First-principles data

| formula | space group | system | theory | remark | result |
|---|---|---|---|---|---|
| cubic Sc2O3 | Ia-3 | interstitial Ta | r2SCAN with HSE06 band edges | - | zero-phonon line for electron capture in charge state +5 3.16 eV; Franck-Condon shift d_FC for capture of an electron by a center of charge +5 0.96 eV; mean phonon energy ħω for electron capture at q = +5 62 meV; lower-bound Huang-Rhys factor for capture of an electron by the defect with charge +5 15.5; classical barrier height E_b for radiationless electron capture at defect charge +5 1.25 eV; PL band maximum ħω_max for radiative capture of a CBM electron in charge state +5 2.19 eV |
| tetragonal ordered PbZr0.5Ti0.5O3 | P4mm | Nb-for-Zr substitution (Nb_Zr) | r2SCAN with HSE06 band edges | further charges may be stable | zero-phonon line energy E_ZPL for capture of a hole by the defect with charge 0 2.83 eV; relaxation energy for hole capture in charge state 0 0.68 eV; average phonon energy for hole capture in charge state 0 80 meV; lower limit of the Huang-Rhys parameter for hole capture at q = 0 8.4; PL band maximum ħω_max for radiative capture of a VBM hole in charge state 0 2.16 eV |
| Cd2SnGeP4 | I-4 | Ge vacancy | r2SCAN with HSE06 band edges | - | zero-phonon line for electron capture in charge state +2 0.94 eV; Franck-Condon shift d_FC for capture of an electron by a center of charge +2 0.52 eV; mean phonon energy ħω for electron capture at q = +2 18 meV; lower-bound Huang-Rhys factor for capture of an electron by the defect with charge +2 29.7; classical barrier height E_b for radiationless electron capture at defect charge +2 0.08 eV; PL band maximum ħω_max for radiative capture of a CBM electron in charge state +2 0.42 eV |
| MgAl2O4 | Cmcm | interstitial Al | r2SCAN with HSE06 band edges | further charges may be stable | zero-phonon line energy E_ZPL for capture of a hole by the defect with charge +1 4.89 eV; relaxation energy for hole capture in charge state +1 1.78 eV; average phonon energy for hole capture in charge state +1 77 meV; lower limit of the Huang-Rhys parameter for hole capture at q = +1 23.2; classical hole capture barrier (q = +1) 1.36 eV; PL band maximum ħω_max for radiative capture of a VBM hole in charge state +1 3.11 eV |